First-principles data

tetragonal Sn₂RhNiBa (space group I4̄m2, tetragonal) by r2SCAN -> E_hull 75 meV per atom, cohesive energy of the solid 4.21 eV per atom, DOS at EF 0.70 per eV per atom, γ_band 8.30 mJ/(mol K²), theoretical density 7.40 g/cm^3, ΔHf (incl. SOC) -0.484 eV per atom
orthorhombic IrFe₃ (space group Pmmn, orthorhombic) by r2SCAN -> E_hull 159 meV per atom, cohesive energy of the solid 5.28 eV per atom, DOS at EF 0.69 per eV per atom, γ_band 6.52 mJ/(mol K²), theoretical density 11.92 g/cm^3, ΔHf (incl. SOC) -0.005 eV per atom
tetragonal In₄Pd₃RhSr₂ (space group P4̄m2, tetragonal) by r2SCAN -> E_hull 31 meV per atom, cohesive energy of the solid 3.74 eV per atom, DOS at EF 0.50 per eV per atom, γ_band 11.7 mJ/(mol K²), theoretical density 7.59 g/cm^3
tetragonal AlCo₂Y₅ (space group I4/mcm, tetragonal) by r2SCAN -> E_hull 46 meV per atom, cohesive energy of the solid 4.36 eV per atom, DOS at EF 0.62 per eV per atom, γ_band 11.68 mJ/(mol K²), theoretical density 4.96 g/cm^3
cubic IrMn₂Si (space group F4̄3m, cubic) by r2SCAN -> E_hull 148 meV per atom, cohesive energy of the solid 4.98 eV per atom, DOS at EF 0.62 per eV per atom, γ_band 5.84 mJ/(mol K²), theoretical density 10.34 g/cm^3, ΔHf (incl. SOC) -0.417 eV per atom
monoclinic Zn₆Pt₂Mn (space group C2/m, monoclinic) by r2SCAN -> E_hull 64 meV per atom, cohesive energy of the solid 2.96 eV per atom, DOS at EF 0.26 per eV per atom, γ_band 5.58 mJ/(mol K²), theoretical density 10.88 g/cm^3, ΔHf (incl. SOC) -0.348 eV per atom
monoclinic Pd₆Ba₂Sb (space group C2/m, monoclinic) by r2SCAN -> E_hull 75 meV per atom, cohesive energy of the solid 4.03 eV per atom, DOS at EF 0.60 per eV per atom, γ_band 12.69 mJ/(mol K²), theoretical density 8.94 g/cm^3, ΔHf (incl. SOC) -0.559 eV per atom
rhombohedral Ag₉YCa₂ (space group R3̄m, rhombohedral) by r2SCAN -> E_hull 57 meV per atom, cohesive energy of the solid 3.03 eV per atom, DOS at EF 0.49 per eV per atom, γ_band 13.8 mJ/(mol K²), theoretical density 7.51 g/cm^3
YbMn4Al8 (space group I4/mmm) by r2SCAN -> E_hull 1 meV per atom, cohesive energy of the solid 3.70 eV per atom, DOS at EF 0.56 per eV per atom, γ_band 17.2 mJ/(mol K²), theoretical density 5.02 g/cm^3, ΔHf (incl. SOC) -0.342 eV per atom
RbCo2As2 (space group I4/mmm) by r2SCAN -> E_hull 0.0 meV per atom, cohesive energy of the solid 3.55 eV per atom, DOS at EF 0.36 per eV per atom, γ_band 4.20 mJ/(mol K²), theoretical density 5.81 g/cm^3
orthorhombic Sn₂Sc (space group Cmmm, orthorhombic) by r2SCAN -> E_hull 44 meV per atom, cohesive energy of the solid 3.95 eV per atom, DOS at EF 0.38 per eV per atom, γ_band 2.73 mJ/(mol K²), theoretical density 6.58 g/cm^3, ΔHf (incl. SOC) -0.429 eV per atom
cubic Laves phase PuNi2 (space group Fd-3m) by r2SCAN -> E_hull 0.0 meV per atom, cohesive energy of the solid 4.49 eV per atom, DOS at EF 0.51 per eV per atom, γ_band 3.60 mJ/(mol K²), theoretical density 13.46 g/cm^3, ΔHf (incl. SOC) -0.330 eV per atom [experiment: density = 13.1 g/cm³ (Cu2Mg type, X-ray)]
triclinic Cu₂V₃SbP₆O₂₄ (space group P1, triclinic) by r2SCAN+U -> E_hull 27 meV per atom, DOS at EF 0.28 per eV per atom, γ_band 23.8 mJ/(mol K²), theoretical density 3.61 g/cm^3, ΔHf (incl. SOC) -2.239 eV per atom
tetragonal Pt₉V₂Mg (space group P4/mmm, tetragonal) by r2SCAN -> E_hull 0.0 meV per atom, cohesive energy of the solid 5.77 eV per atom, DOS at EF 0.71 per eV per atom, γ_band 19.9 mJ/(mol K²), theoretical density 17.5 g/cm^3, ΔHf (incl. SOC) -0.567 eV per atom
RbCr4O8 (space group I4/m) by r2SCAN+U -> E_hull 19 meV per atom, DOS at EF 0.21 per eV per atom, γ_band 6.4 mJ/(mol K²), theoretical density 4.90 g/cm^3
orthorhombic AlAgY (space group Pnma, orthorhombic) by r2SCAN -> E_hull 19 meV per atom, cohesive energy of the solid 3.98 eV per atom, DOS at EF 0.51 per eV per atom, γ_band 3.63 mJ/(mol K²), theoretical density 5.77 g/cm^3
orthorhombic Bi₃Ba₈Sb₂ (space group Cmmm, orthorhombic) by r2SCAN+rVV10 -> E_hull 88 meV per atom, cohesive energy of the solid 3.51 eV per atom, DOS at EF 0.22 per eV per atom, γ_band 6.6 mJ/(mol K²), theoretical density 5.49 g/cm^3, ΔHf (incl. SOC) -1.116 eV per atom
orthorhombic Au₃HfSc₂ (space group Cmmm, orthorhombic) by r2SCAN -> E_hull 60 meV per atom, cohesive energy of the solid 4.82 eV per atom, DOS at EF 0.78 per eV per atom, γ_band 10.98 mJ/(mol K²), theoretical density 12.24 g/cm^3, ΔHf (incl. SOC) -0.742 eV per atom
orthorhombic Rh₃LaBAs (space group Cmcm, orthorhombic) by r2SCAN -> E_hull 70 meV per atom, cohesive energy of the solid 5.69 eV per atom, DOS at EF 0.38 per eV per atom, γ_band 5.40 mJ/(mol K²), theoretical density 8.71 g/cm^3
hexagonal Ga₃MnSc₃Ge₂ (space group P6̄2m, hexagonal) by r2SCAN -> E_hull 25 meV per atom, cohesive energy of the solid 4.14 eV per atom, DOS at EF 0.52 per eV per atom, γ_band 10.98 mJ/(mol K²), theoretical density 5.79 g/cm^3
rhombohedral ordered Zr₀.₇₅Ti₀.₂₅Fe₂ (space group R3m, rhombohedral) by r2SCAN -> E_hull 2 meV per atom, cohesive energy of the solid 5.13 eV per atom, DOS at EF 0.61 per eV per atom, γ_band 4.29 mJ/(mol K²), theoretical density 7.32 g/cm^3
monoclinic InCu₂SeS₂ (space group Cc, monoclinic) by r2SCAN -> E_hull 5 meV per atom, cohesive energy of the solid 3.61 eV per atom, DOS at EF 0.48 per eV per atom, γ_band 6.84 mJ/(mol K²), theoretical density 5.13 g/cm^3
cubic IrCeNaH₆ (space group F4̄3m, cubic) by r2SCAN -> E_hull 2 meV per atom, cohesive energy of the solid 3.47 eV per atom, DOS at EF 0.37 per eV per atom, γ_band 7.83 mJ/(mol K²), theoretical density 6.10 g/cm^3, ΔHf (incl. SOC) -0.552 eV per atom
monoclinic SnPt₂Sb₃ (space group Pm, monoclinic) by r2SCAN -> E_hull 0.0 meV per atom, cohesive energy of the solid 4.23 eV per atom, DOS at EF 0.23 per eV per atom, γ_band 3.18 mJ/(mol K²), theoretical density 10.22 g/cm^3, ΔHf (incl. SOC) -0.503 eV per atom
hexagonal Fe₃Cr₃GeAs₂ (space group P6̄2m, hexagonal) by r2SCAN -> E_hull 114 meV per atom, cohesive energy of the solid 3.89 eV per atom, DOS at EF 0.63 per eV per atom, γ_band 13.41 mJ/(mol K²), theoretical density 7.08 g/cm^3
tetragonal Rh₅FeY₂B₂ (space group P4/mbm, tetragonal) by r2SCAN -> E_hull 33 meV per atom, cohesive energy of the solid 5.96 eV per atom, DOS at EF 0.37 per eV per atom, γ_band 8.8 mJ/(mol K²), theoretical density 9.06 g/cm^3
La3SnO (space group P-1) by r2SCAN+rVV10 -> E_hull 108 meV per atom, cohesive energy of the solid 5.42 eV per atom, DOS at EF 0.53 per eV per atom, γ_band 6.25 mJ/(mol K²), theoretical density 6.26 g/cm^3, ΔHf (incl. SOC) -1.618 eV per atom
La2Ni4Sb3As (space group P-4m2) by r2SCAN -> E_hull 18 meV per atom, cohesive energy of the solid 4.48 eV per atom, DOS at EF 0.38 per eV per atom, γ_band 9.0 mJ/(mol K²), theoretical density 8.11 g/cm^3, ΔHf (incl. SOC) -0.777 eV per atom
tetragonal RhZrMg₂ (space group P4mm, tetragonal) by r2SCAN -> E_hull 57 meV per atom, cohesive energy of the solid 4.02 eV per atom, DOS at EF 0.62 per eV per atom, γ_band 5.88 mJ/(mol K²), theoretical density 5.16 g/cm^3
hexagonal Ga₃RhSr (space group P6₃/mmc, hexagonal) by r2SCAN -> E_hull 120 meV per atom, cohesive energy of the solid 3.69 eV per atom, DOS at EF 0.58 per eV per atom, γ_band 6.85 mJ/(mol K²), theoretical density 6.65 g/cm^3
orthorhombic Au₃AgBa₃ (space group Imm2, orthorhombic) by r2SCAN -> E_hull 19 meV per atom, cohesive energy of the solid 3.43 eV per atom, DOS at EF 0.65 per eV per atom, γ_band 10.78 mJ/(mol K²), theoretical density 8.21 g/cm^3, ΔHf (incl. SOC) -0.672 eV per atom
orthorhombic Ru₆NbTi₅ (space group Immm, orthorhombic) by r2SCAN -> E_hull 3 meV per atom, cohesive energy of the solid 6.38 eV per atom, DOS at EF 0.26 per eV per atom, γ_band 7.4 mJ/(mol K²), theoretical density 8.88 g/cm^3